{"compound": "NV⁻ defect in diamond containing 1.45% carbon-13 and strained by (+1.5, −0.5, 0)%", "method": "r²SCAN hyperfine tensors", "nuclear memories per centre": 0.584}